- InNa2(110) surface (space group C222_1, no. 20), top layer Na, then Na and Na: r2SCAN half the trace of the surface stress tensor (tensile positive) 0.3 N/m
- Heusler FeRu2Sn(110) surface, top layer FeRu2Sn, then FeRu2Sn: r2SCAN half the trace of the surface stress tensor (tensile positive) 3.1 N/m
- Cu2InLa2(100) surface (space group P4/mbm, no. 127), top layer a half-occupied layer of In, then Cu: r2SCAN half the trace of the surface stress tensor (tensile positive) 0.7 N/m
- AlHO4Sr3(100) surface (space group I4/mcm, no. 140), top layer Sr, then 2 O: r2SCAN (remark: The ionisation energy lies outside the usual range, so it may be wrong; The electron affinity lies outside the usual range, so it may be wrong) half the trace of the surface stress tensor (tensile positive) 0.6 N/m